Simulation summary

MS0 run on Ti2MnFeIr2Al2 (space group P-4m2) finished: unit-cell volume = 106.4 Å³, number of formula units Z = 1
SevenNet-l3i5 (machine-learned potential) run on IrAgCu4 (space group Pm, #6) finished: unit-cell volume (6 atoms) = 80.31 Å³
r2SCAN+U run on CsFeO2 (space group P4_12_12, #92) finished: unit-cell volume (16 atoms) = 300.6 Å³
r²SCAN run on Nb5Fe3 (space group Cmmm, #65) finished: unit-cell volume (Z = 2) = 249.4 Å³, volume per atom = 15.59 Å³